Calculated properties

Compound  Symmetry  Case  Functional  Lattice thermal conductivity κ$_L$ [W/m-K]  Lattice thermal conductivity without isotope scattering [W/m-K]  Lattice contribution to the thermal conductivity with 100 nm grains [W/m-K]  Lattice thermal diffusivity α$_L$ [mm²/s]  C$_V$/V [MJ/(m³ K)]  Heat-capacity-weighted relative anharmonic linewidth (% of phonon frequency)
BaGa$_2$Te$_2$S$_2$  Cccm, orthorhombic  T = 300 K  r2SCAN+rVV10  1.5  1.5  1.2  1.2  1.26  2.0